First-principles data

* AuSe4S2Cl2 [P-1]: r²SCAN+rVV10 hull distance 67 meV atom⁻¹, atomization energy per atom 2.72 eV/atom, theoretical density 4.66 g/cm^3, formation energy E_f calculated with spin–orbit coupling (SOC) -0.121 eV/atom
* CeNpS4 [P4/mmm]: r2SCAN hull distance 49 meV atom⁻¹, atomization energy per atom 5.30 eV/atom, theoretical density 6.04 g/cm^3, formation energy E_f calculated with spin–orbit coupling (SOC) -1.936 eV/atom
* PdTh2Se4 [Fdd2]: r²SCAN+rVV10 hull distance 0.0 meV atom⁻¹, atomization energy per atom 5.75 eV/atom, theoretical density 8.27 g/cm^3, formation energy E_f calculated with spin–orbit coupling (SOC) -1.753 eV/atom
* Sr2Pb7O16 [R-3]: r2SCAN hull distance 0.0 meV atom⁻¹, atomization energy per atom 4.11 eV/atom, theoretical density 8.86 g/cm^3, formation energy E_f calculated with spin–orbit coupling (SOC) -1.289 eV/atom
* PrOBr [P4/nmm]: r²SCAN+rVV10 (remark: 4f levels left out) hull distance 0.0 meV atom⁻¹, theoretical density 6.33 g/cm^3
* ZnSc2S4 [Fd-3m]: r2SCAN hull distance 3 meV atom⁻¹, atomization energy per atom 4.90 eV/atom, theoretical density 3.26 g/cm^3
* K2CeCuCl8 [P-1]: r²SCAN+U+rVV10 hull distance 46 meV atom⁻¹, theoretical density 2.79 g/cm^3
* (HBr)(HI) [Cm]: r²SCAN+rVV10 hull distance 11 meV atom⁻¹, atomization energy per atom 2.02 eV/atom, theoretical density 3.47 g/cm^3, formation energy E_f calculated with spin–orbit coupling (SOC) -0.115 eV/atom
* CuScSnSe2S [Cmcm]: r2SCAN hull distance 61 meV atom⁻¹, atomization energy per atom 4.22 eV/atom, theoretical density 5.53 g/cm^3, formation energy E_f calculated with spin–orbit coupling (SOC) -1.020 eV/atom
* K3La2DyTe6 [C2/m]: r²SCAN+rVV10 (remark: 4f levels left out) hull distance 5 meV atom⁻¹, theoretical density 4.93 g/cm^3, formation energy E_f calculated with spin–orbit coupling (SOC) -1.698 eV/atom
* K4ThSe4 [C2/m]: r²SCAN+rVV10 hull distance 67 meV atom⁻¹, atomization energy per atom 3.91 eV/atom, theoretical density 3.57 g/cm^3, formation energy E_f calculated with spin–orbit coupling (SOC) -1.597 eV/atom
* Ba2Sr3Ca3 [R32]: r2SCAN hull distance 58 meV atom⁻¹, atomization energy per atom 1.92 eV/atom, theoretical density 2.46 g/cm^3
* Bi3SbS6 [Cmc21]: r²SCAN+rVV10 hull distance 92 meV atom⁻¹, atomization energy per atom 3.22 eV/atom, theoretical density 5.96 g/cm^3, formation energy E_f calculated with spin–orbit coupling (SOC) -0.228 eV/atom
* CdNpF6 [R-3]: r2SCAN hull distance 54 meV atom⁻¹, atomization energy per atom 4.72 eV/atom, theoretical density 5.43 g/cm^3, formation energy E_f calculated with spin–orbit coupling (SOC) -3.380 eV/atom
* LiAgCl4 [C2/c]: r²SCAN+rVV10 hull distance 17 meV atom⁻¹, atomization energy per atom 2.69 eV/atom, theoretical density 3.23 g/cm^3
* GeO2 [C2/c]: r2SCAN hull distance 114 meV atom⁻¹, atomization energy per atom 4.89 eV/atom, theoretical density 3.03 g/cm^3 [observed: GeO2 (phase not stated): cohesive energy 5.01 eV per atom (heats of formation), density 4.2 g/cm³]
* KCdScBr6 [P-31c]: r²SCAN+rVV10 hull distance 25 meV atom⁻¹, atomization energy per atom 3.35 eV/atom, theoretical density 3.81 g/cm^3
* TlPu(AsO4)2 [C2/m]: r²SCAN+U hull distance 99 meV atom⁻¹, theoretical density 5.73 g/cm^3
* CsGdZnTe3 [Cmcm]: r²SCAN+rVV10 hull distance 0.0 meV atom⁻¹, atomization energy per atom 3.67 eV/atom, theoretical density 5.68 g/cm^3, formation energy E_f calculated with spin–orbit coupling (SOC) -1.289 eV/atom [observed: density 5.679 g/cm³ (orthorhombic, 153 K, calculated from X-ray cell)]
* HgGe2S2 [R-3m]: r²SCAN+rVV10 hull distance 58 meV atom⁻¹, atomization energy per atom 3.19 eV/atom, theoretical density 5.88 g/cm^3, formation energy E_f calculated with spin–orbit coupling (SOC) -0.166 eV/atom
* CdPd2F6 [P-1]: r2SCAN hull distance 98 meV atom⁻¹, atomization energy per atom 3.29 eV/atom, theoretical density 5.21 g/cm^3
* KPb2NpCl8 [P2/m]: r²SCAN+rVV10 hull distance 90 meV atom⁻¹, atomization energy per atom 3.76 eV/atom, theoretical density 4.28 g/cm^3, formation energy E_f calculated with spin–orbit coupling (SOC) -1.804 eV/atom
* CeAg3Te3 [R-3]: r²SCAN+rVV10 hull distance 12 meV atom⁻¹, atomization energy per atom 3.73 eV/atom, theoretical density 7.11 g/cm^3
* Ra2PuO2(PO4)2 [C2/m]: r2SCAN hull distance 0.0 meV atom⁻¹, atomization energy per atom 5.70 eV/atom, theoretical density 6.18 g/cm^3, formation energy E_f calculated with spin–orbit coupling (SOC) -2.962 eV/atom
* Na3Co2SbO6 [C2/m]: r²SCAN+U hull distance 0.0 meV atom⁻¹, theoretical density 5.05 g/cm^3, formation energy E_f calculated with spin–orbit coupling (SOC) -1.727 eV/atom
* PbTiTeO6 [P-31c]: r2SCAN hull distance 0.0 meV atom⁻¹, atomization energy per atom 4.91 eV/atom, theoretical density 6.27 g/cm^3, formation energy E_f calculated with spin–orbit coupling (SOC) -1.879 eV/atom
* BaV(SO4)2 [R-3]: r²SCAN+U hull distance 44 meV atom⁻¹, theoretical density 4.06 g/cm^3
* C19H21NO3 [P1]: r²SCAN+rVV10 hull distance 167 meV atom⁻¹, atomization energy per atom 4.92 eV/atom, theoretical density 1.37 g/cm^3
* SrAl2As2 [R-3m]: r²SCAN+rVV10 hull distance 47 meV atom⁻¹, atomization energy per atom 3.93 eV/atom, theoretical density 3.94 g/cm^3
* K4Np3S8 [R-3m]: r²SCAN+rVV10 hull distance 85 meV atom⁻¹, atomization energy per atom 4.57 eV/atom, theoretical density 4.13 g/cm^3
* Pu2Te4O11Cl2 [P-1]: r²SCAN+U hull distance 0.0 meV atom⁻¹, theoretical density 5.83 g/cm^3
* LiNi(SO4)2 [P1]: r²SCAN+U hull distance 83 meV atom⁻¹, theoretical density 2.95 g/cm^3